1. ZrOSe [P4/nmm, #129]: GGA-PBEsol entropy at 298.15 K 71.52 J/(mol K)